Simulation summary

## GeSi₇ [P4̄3m, no. 215], mobile holes (h⁺)
HSE06+SOC results
S (300 K, doping 1e+18 cm⁻³): 482 μV K⁻¹
S (300 K, doping 1e+19 cm⁻³): 291 μV K⁻¹
S (300 K, doping 1e+20 cm⁻³): 132 μV K⁻¹
S (300 K, doping 1e+21 cm⁻³): 34 μV K⁻¹

## cubic MgO₂, mobile holes (h⁺)
r²SCAN+SOC results
S (300 K, doping 1e+18 cm⁻³): 768 μV K⁻¹
S (300 K, doping 1e+19 cm⁻³): 570 μV K⁻¹
S (300 K, doping 1e+20 cm⁻³): 372 μV K⁻¹
S (300 K, doping 1e+21 cm⁻³): 182 μV K⁻¹

## hexagonal InGaO₃ [P6₃/mmc, no. 194], electrons as charge carriers
r²SCAN+SOC results
S (300 K, doping 1e+18 cm⁻³): -304 μV K⁻¹
S (300 K, doping 1e+19 cm⁻³): -128 μV K⁻¹
S (300 K, doping 1e+20 cm⁻³): -34 μV K⁻¹

## CuAlTeS [Cc, no. 9], electrons as charge carriers
r²SCAN+SOC results
S (300 K, doping 1e+18 cm⁻³): -441 μV K⁻¹
S (300 K, doping 1e+19 cm⁻³): -270 μV K⁻¹
S (300 K, doping 1e+20 cm⁻³): -129 μV K⁻¹
S (300 K, doping 1e+21 cm⁻³): -34 μV K⁻¹

## beta-HfNBr [R-3m], electrons
r²SCAN+SOC results
S (300 K, doping 1e+18 cm⁻³): -593 μV K⁻¹
S (300 K, doping 1e+19 cm⁻³): -395 μV K⁻¹
S (300 K, doping 1e+20 cm⁻³): -197 μV K⁻¹
S (300 K, doping 1e+21 cm⁻³): -37 μV K⁻¹

## Bi₃InTa₄O₁₆ [P1, no. 1], mobile holes (h⁺)
r²SCAN+SOC results
S (300 K, doping 1e+18 cm⁻³): 659 μV K⁻¹
S (300 K, doping 1e+19 cm⁻³): 461 μV K⁻¹
S (300 K, doping 1e+20 cm⁻³): 265 μV K⁻¹
S (300 K, doping 1e+21 cm⁻³): 83 μV K⁻¹

## K₂WO₄ [C2/m, no. 12], electrons as charge carriers
r²SCAN+SOC results
S (300 K, doping 1e+18 cm⁻³): -430 μV K⁻¹
S (300 K, doping 1e+19 cm⁻³): -238 μV K⁻¹
S (300 K, doping 1e+20 cm⁻³): -83 μV K⁻¹
S (300 K, doping 1e+21 cm⁻³): -31 μV K⁻¹

## LaRhC₂ [P4₁, no. 76], mobile holes (h⁺)
r²SCAN+SOC results
remark: The undoped crystal's own electrons and holes change the coefficient by 10 μV/K or more up to 10²⁰ per cm³ at 300 K, up to 10²⁰ at 600 K and up to 10²¹ at 900 K, and the second set's often at heavier doping and lower temperature too. Those values hang on the gap, and on giving electrons and holes the same relaxation time. r2SCAN can close a real gap. HSE06 gives these bands a gap of 0.19 eV
S (300 K, doping 1e+18 cm⁻³): 36 μV K⁻¹
S (300 K, doping 1e+19 cm⁻³): 48 μV K⁻¹
S (300 K, doping 1e+20 cm⁻³): 120 μV K⁻¹
S (300 K, doping 1e+21 cm⁻³): 40 μV K⁻¹

## ScZrTaO₆ [P4₂nm, no. 102], electrons as charge carriers
r²SCAN+SOC results
S (300 K, doping 1e+18 cm⁻³): -698 μV K⁻¹
S (300 K, doping 1e+19 cm⁻³): -500 μV K⁻¹
S (300 K, doping 1e+20 cm⁻³): -304 μV K⁻¹
S (300 K, doping 1e+21 cm⁻³): -126 μV K⁻¹

## NbO(AsO4) [P4/n], holes
HSE06+SOC results
S (300 K, doping 1e+18 cm⁻³): 760 μV K⁻¹
S (300 K, doping 1e+19 cm⁻³): 561 μV K⁻¹
S (300 K, doping 1e+20 cm⁻³): 364 μV K⁻¹
S (300 K, doping 1e+21 cm⁻³): 171 μV K⁻¹

## Y2S3 [Pnma], holes
HSE06+SOC results
S (300 K, doping 1e+18 cm⁻³): 463 μV K⁻¹
S (300 K, doping 1e+19 cm⁻³): 271 μV K⁻¹
S (300 K, doping 1e+20 cm⁻³): 124 μV K⁻¹

## LiNO₃ [R3̄c, no. 167], mobile holes (h⁺)
HSE06+SOC results
S (300 K, doping 1e+18 cm⁻³): 852 μV K⁻¹
S (300 K, doping 1e+19 cm⁻³): 653 μV K⁻¹
S (300 K, doping 1e+20 cm⁻³): 455 μV K⁻¹
S (300 K, doping 1e+21 cm⁻³): 256 μV K⁻¹